Computed values

Task: estimate the r2SCAN result for Ca3V2O8 in #12.
Answer: high-frequency dielectric constant 3.69, frequency of the lowest-lying optic mode at the zone centre -54 cm-1 and highest optical phonon frequency for q → 0 including the nonanalytic term 1011 cm-1

Q: What does HSE06 give for PtF4 in #43?
A: The calculated Eg (direct) is 3.49 eV.

Task: estimate the VASP (PBEsol with hybrid band edges) result for GaSb with Be impurities at 10^20.7 cm⁻³, grown at 700 °C under conditions corresponding to 0.79 on a scale from anion-poor (0) to anion-rich (1).
Answer: log₁₀ of the hole density in cm⁻³ 20.62, EA − EV 0.0101 eV and log₁₀(solubility/cm⁻³) 20.04

Task: estimate the LDA result for ScMg4 in I4/m.
Answer: DOS within ~0.2 eV of EF 0.768 states/eV per atom